r2SCAN+U gives Cr3(PO4)2 (space group P21/c) (at 600 K) a lattice contribution to the thermal conductivity of 3.2 W/m-K, an isotopically pure lattice thermal conductivity of 3.2 W/m-K, a κL at 100 nm grain size of 2.7 W/m-K, a phonon thermal diffusivity of 1.0 mm²/s, a volumetric heat capacity at constant volume of 3.07 MJ/(m³ K) and a heat-capacity-weighted phonon–phonon linewidth in per cent of frequency of 3.4.
r2SCAN gives C49 zirconium disilicide (for T = 600 K) (remark: metallic, and in good metals electrons carry most of the heat; by r2SCAN, their part is 43 W/(m K) at 300 K; the lattice part leaves out scattering by electrons, so may be too high) a phononic part of the thermal conductivity for heat flow along the crystallographic a axis of 12 W/m-K, a lattice thermal conductivity along [010] of 6.4 W/m-K and a lattice thermal conductivity along the c axis of 14 W/m-K.
r2SCAN+rVV10 predicts that ordered W0.5Mo0.5Se2 (space group P-6m2) (for T = 600 K) has a lattice contribution to the thermal conductivity of 17 W/m-K, an isotopically pure lattice thermal conductivity of 17 W/m-K, a κL at 100 nm grain size of 9.7 W/m-K, a phonon thermal diffusivity of 8.4 mm²/s, a volumetric heat capacity at constant volume of 1.96 MJ/(m³ K) and a heat-capacity-weighted phonon–phonon linewidth in per cent of frequency of 0.58.
r2SCAN+U predicts that YTiSi2O7 (space group C2) (for T = 300 K) has a lattice contribution to the thermal conductivity of 7.1 W/m-K, an isotopically pure lattice thermal conductivity of 7.2 W/m-K, a κL at 100 nm grain size of 4.8 W/m-K, a phonon thermal diffusivity of 3.1 mm²/s, a volumetric heat capacity at constant volume of 2.34 MJ/(m³ K) and a heat-capacity-weighted phonon–phonon linewidth in per cent of frequency of 1.6.
r2SCAN+rVV10 gives NbS4 (space group C2/c) (at 300 K) a phononic part of the thermal conductivity for heat flow along the crystallographic a axis of 12 W/m-K, a lattice thermal conductivity along [010] of 1.0 W/m-K and a lattice thermal conductivity along the c axis of 1.4 W/m-K.
r2SCAN+rVV10 gives Ba2ZnSbP (space group P21/m) (for T = 300 K) a lattice contribution to the thermal conductivity of 1.8 W/m-K, an isotopically pure lattice thermal conductivity of 1.9 W/m-K, a κL at 100 nm grain size of 1.4 W/m-K, a phonon thermal diffusivity of 1.5 mm²/s, a volumetric heat capacity at constant volume of 1.19 MJ/(m³ K) and a heat-capacity-weighted phonon–phonon linewidth in per cent of frequency of 1.6.
r2SCAN+rVV10 gives CsDyCdTe3 (space group Cmcm) (at 300 K) a phononic part of the thermal conductivity for heat flow along the crystallographic a axis of 1.6 W/m-K, a lattice thermal conductivity along [010] of 0.46 W/m-K and a lattice thermal conductivity along the c axis of 1.1 W/m-K.
r2SCAN predicts that SrMg3Si2 (space group C2/m) (at 300 K) (remark: metallic, and in good metals electrons carry most of the heat; the lattice part leaves out scattering by electrons, so may be too high) has a phononic part of the thermal conductivity for heat flow along the crystallographic a axis of 2.2 W/m-K, a lattice thermal conductivity along [010] of 2.5 W/m-K and a lattice thermal conductivity along the c axis of 2.0 W/m-K.
r2SCAN+U predicts that MnGaAlO4 (space group Cmcm) (at 600 K) has a phononic part of the thermal conductivity for heat flow along the crystallographic a axis of 5.4 W/m-K, a lattice thermal conductivity along [010] of 4.8 W/m-K and a lattice thermal conductivity along the c axis of 10 W/m-K.
r2SCAN+rVV10 predicts that spinel Ho2CdS4 (for T = 300 K) has a lattice contribution to the thermal conductivity of 5.9 W/m-K, an isotopically pure lattice thermal conductivity of 5.9 W/m-K, a κL at 100 nm grain size of 2.6 W/m-K, a phonon thermal diffusivity of 3.8 mm²/s, a volumetric heat capacity at constant volume of 1.55 MJ/(m³ K) and a heat-capacity-weighted phonon–phonon linewidth in per cent of frequency of 1.7.
r2SCAN+U predicts that TmCrTeO6 (space group P-31c) (for T = 300 K) has a phononic part of the thermal conductivity for heat flow along the crystallographic a axis of 14 W/m-K, a lattice thermal conductivity along [010] of 14 W/m-K and a lattice thermal conductivity along the c axis of 12 W/m-K.
r2SCAN+rVV10 gives Ba2MnScTe5 (space group Cmc21) (for T = 300 K) (remark: metallic, and in good metals electrons carry most of the heat; the lattice part leaves out scattering by electrons, so may be too high) a lattice contribution to the thermal conductivity of 0.93 W/m-K, an isotopically pure lattice thermal conductivity of 0.94 W/m-K, a κL at 100 nm grain size of 0.76 W/m-K, a phonon thermal diffusivity of 0.78 mm²/s, a volumetric heat capacity at constant volume of 1.19 MJ/(m³ K) and a heat-capacity-weighted phonon–phonon linewidth in per cent of frequency of 2.3.